DFT results

Pt2CuZn in P4/mmm / GGA-PBEsol / phonon-limited resistivity at 300 K along the best direction 4.24 μΩ cm / ratio of the highest to the lowest resistivity by direction 1.28 / phonon-limited resistivity at 77 K by Ziman's formula 0.96 μΩ cm / rise of the phonon-limited resistivity with temperature at 300 K 0.35 % per K / Drude lifetime of the electrons at 300 K 23.4 fs / plasma energy in PBEsol 6.50 eV
Ga2 La1 Zn2 in I4/mmm / GGA-PBEsol / phonon-limited resistivity at 300 K along the best direction 12.94 μΩ cm / ratio of the highest to the lowest resistivity by direction 1.18 / phonon-limited resistivity at 77 K by Ziman's formula 2.52 μΩ cm / rise of the phonon-limited resistivity with temperature at 300 K 0.352 % per K / Drude lifetime of the electrons at 300 K 13.9 fs / plasma energy in PBEsol 5.08 eV
Ni2 P1 Si1 Y1 in I4mm / GGA-PBEsol / phonon-limited resistivity at 300 K along the best direction 8.44 μΩ cm / ratio of the highest to the lowest resistivity by direction 2.00 / phonon-limited resistivity at 77 K by Ziman's formula 1.52 μΩ cm / rise of the phonon-limited resistivity with temperature at 300 K 0.39 % per K / Drude lifetime of the electrons at 300 K 18.1 fs / plasma energy in PBEsol 4.62 eV
Li1 Pd1 Sb1 in Cmcm / GGA-PBEsol / phonon-limited resistivity at 300 K along the best direction 31.34 μΩ cm / ratio of the highest to the lowest resistivity by direction 3.03 / phonon-limited resistivity at 77 K by Ziman's formula 9.30 μΩ cm / rise of the phonon-limited resistivity with temperature at 300 K 0.35 % per K / Drude lifetime of the electrons at 300 K 16.7 fs / plasma energy in PBEsol 2.52 eV